monoclinic Ag4AuSn (C2), [001] axis strained uniaxially by -2.4% / LDA / volume: 17.2 Å³/atom
monoclinic GaTaBr6 (C2/m) / r2SCAN+rVV10 / exfoliation energy: 13.2 meV/Å² / exfoliation energy: 74 meV/atom / layer ionisation energy: 5.76 eV / layer electron affinity: 4.83 eV
hexagonal YNi2 (P6/mmm) / r2SCAN / net magnetic moment: 0.00 μB/atom
cubic magnesium oxide (MgO) (Fm-3m), B replacing Mg paired with the H interstitial (B_Mg–H_i) / PBE0 / transition level above valence band (+2/0): 3.70 eV